Calculated properties

PBE+D3(BJ) predicts that WMo<sub>3</sub>S<sub>3</sub>Se<sub>5</sub> (P3m1) has a cell volume V of 225.8 Å³ and a number of formula units Z of 1. r²SCAN predicts that H<sub>8</sub>N<sub>2</sub>ClF (F-43m) has a cell volume V (48 atoms) of 370.2 Å³ and a volume per atom of 7.712 Å³. GFN1-xTB (tight binding) gives InB5As6 (Amm2) (remark: doubtful: it relaxed to a cell whose proportions differ from the given one's by over 8%) a cell volume V (Z = 2) of 419.9 Å³. HSE06 gives SnGe (P3m1) a cell volume V of 174.1 Å³, a number of formula units Z of 3 and a volume per atom of 29.02 Å³. LDA gives Ni7Ge2Si2 (P3m1) a cell volume V of 124.2 Å³, a number of formula units Z of 1 and a volume per atom of 11.29 Å³. PBEsol gives CsKMoOF<sub>5</sub> (Imm2) a cell volume V of 350.5 Å³ and a number of atoms in the cell of 18. r²SCAN+D3(BJ) predicts that CdGeBr<sub>6</sub> (R3) has a cell volume V (hexagonal axes, 24 atoms) of 707.2 Å³. PET-OMat-S (machine-learned potential) predicts that CdBe<sub>2</sub>HgS<sub>4</sub> (I-42m) has a cell volume V of 316.0 Å³ and a number of formula units Z of 2. r²SCAN predicts that ordered Mg<sub>1.5</sub>Hg<sub>0.5</sub>Pd (P4/mmm) has a cell volume V (6 atoms) of 103.5 Å³. rev-vdW-DF2 gives WMo<sub>2</sub>S<sub>6</sub> (P-6m2) a cell volume V of 166.0 Å³, a number of formula units Z of 1 and a volume per atom of 18.44 Å³. HSE06 gives Al<sub>6</sub>SbAs<sub>5</sub> (Cm) a cell volume V of 593.8 Å³ and a number of atoms in the cell of 24. PET-MAD-S 1.6 (machine-learned potential) gives ordered Sn<sub>0.4</sub>Ge<sub>0.2</sub>Si<sub>0.4</sub> (R-3m) a cell volume V (hexagonal axes, 30 atoms) of 785.5 Å³.